ScRh2Sn in I4/mmm; r²SCAN; maximum ρλ over the transport axes 46.3 ×10⁻¹⁶ Ω m²
PdCuAg4 in C2/m, no. 12; r²SCAN; maximum ρλ over the transport axes 9.75 ×10⁻¹⁶ Ω m²
BiMgTiO5 in P2_1/c, no. 14; r²SCAN; maximum ρλ over the transport axes 489 ×10⁻¹⁶ Ω m²
LaPt3Si in I4mm, no. 107; r²SCAN; maximum ρλ over the transport axes 19.2 ×10⁻¹⁶ Ω m²
SrPt2Al2 in I4/mmm, no. 139; r²SCAN; maximum ρλ over the transport axes 27.3 ×10⁻¹⁶ Ω m²
Y3Pd2Zn9 in Immm, no. 71; r²SCAN; maximum ρλ over the transport axes 30.3 ×10⁻¹⁶ Ω m²
ordered Sc3AsTe0.5Se1.5 in C2/m, no. 12; r²SCAN; maximum ρλ over the transport axes 42.1 ×10⁻¹⁶ Ω m²
Mg6In5Ga in C2/m; r²SCAN; maximum ρλ over the transport axes 12.1 ×10⁻¹⁶ Ω m²
YScGe in P-62m, no. 189; r²SCAN; maximum ρλ over the transport axes 81.4 ×10⁻¹⁶ Ω m²; spin polarization P of the electric current 63 %
Ca2Ag3In2 in C2/m, no. 12; r²SCAN; maximum ρλ over the transport axes 31.8 ×10⁻¹⁶ Ω m²
ZrAu6Al2 in P-3m1, no. 164; r²SCAN; maximum ρλ over the transport axes 23.1 ×10⁻¹⁶ Ω m²
Sr3Zn3Ga2 in Cmcm, no. 63; r²SCAN; maximum ρλ over the transport axes 47.2 ×10⁻¹⁶ Ω m²